First-principles data

r2SCAN gives Mg2SiO4 in Cmc21 (at 300 K) a phonon frequency below which 50% of the heat is carried of 121 cm^-1 and a phonon frequency below which 90% of the heat is carried of 357 cm^-1.

r2SCAN+U gives MoPO4F in C2/m (at 600 K) a phonon frequency below which 50% of the heat is carried of 77 cm^-1 and a phonon frequency below which 90% of the heat is carried of 298 cm^-1.

r2SCAN+U gives MgNi2O4 in I41/amd (at 300 K) a phonon frequency below which 50% of the heat is carried of 84 cm^-1 and a phonon frequency below which 90% of the heat is carried of 247 cm^-1.

r2SCAN gives hexagonal Pr2O3 (at 600 K) a phonon frequency below which 50% of the heat is carried of 69 cm^-1 and a phonon frequency below which 90% of the heat is carried of 342 cm^-1.

r2SCAN predicts that LiSiBO4 in I-4 (at 600 K) has a phonon frequency below which 50% of the heat is carried of 137 cm^-1 and a phonon frequency below which 90% of the heat is carried of 319 cm^-1.

r2SCAN predicts that Al2Ga2GeO8 in C2/m (at 300 K) has a phonon frequency below which 50% of the heat is carried of 89 cm^-1 and a phonon frequency below which 90% of the heat is carried of 262 cm^-1.

r2SCAN gives CuLaO3 in R-3c (at 600 K) a phonon frequency below which 50% of the heat is carried of 163 cm^-1 and a phonon frequency below which 90% of the heat is carried of 506 cm^-1.

r2SCAN+U predicts that MoMg2O4 in P4122 (at 600 K) has a phonon frequency below which 50% of the heat is carried of 78 cm^-1 and a phonon frequency below which 90% of the heat is carried of 157 cm^-1.